First-principles data

PdNiMgY [F4̄3m, cubic] | r2SCAN | energy above hull 114 meV/atom | cohesive energy 4.12 eV/atom | states at Fermi level 0.60 per eV per atom | unenhanced Sommerfeld coefficient 5.68 mJ/(mol K²) | density 6.46 g/cm³
IrRhY₂Si₄ [Amm2, orthorhombic] | r2SCAN | energy above hull 31 meV/atom | cohesive energy 5.93 eV/atom | states at Fermi level 0.40 per eV per atom | unenhanced Sommerfeld coefficient 7.60 mJ/(mol K²) | density 6.83 g/cm³ | formation energy with spin-orbit coupling -0.992 eV/atom